Simulation summary

CoSi$_{2}$(110) contact to Si(110) with arsenic substituted for silicon at the interface, 1.59 × 10¹⁴ atoms per square centimeter by DFT-r2SCAN (remark: the contact is strongly strained; an idealized interface; this method failed its lab check) → energy on the substitutional site in the interior of Si relative to the main interface site 0.56 eV, substitutional impurity energy in the fifth atomic plane of silicon, referenced to the principal interfacial site 0.49 eV, energy for Si-site substitution in the third atomic layer of Si with respect to the main interfacial site 0.33 eV, energy difference ΔE (substitutional site in the 2nd Si atomic plane minus main interfacial site) 0.18 eV, relative energy E$_{rel}$ on a lattice site in the 1st atomic plane of Si (main interface site taken as zero) 0.00 eV, energy at the Si site in bulk CoSi$_{2}$ relative to the main interface site 0.71 eV
interfacial Te occupying the As site at the Au(001)/GaAs(001) contact, 1.56 × 10¹⁴ atoms per square centimeter by DFT-HSE06 (remark: a lone dopant may differ; an idealized interface; the same calculation in r2SCAN failed its lab check on Si and Ge) → energy at the As site in bulk GaAs relative to the main interface site 1.11 eV, energy on the As site in the fourth atomic layer of GaAs relative to the main interface site 0.32 eV, solute energy relative to the main interface site (substituted for As, second atomic layer on the GaAs side) 0.00 eV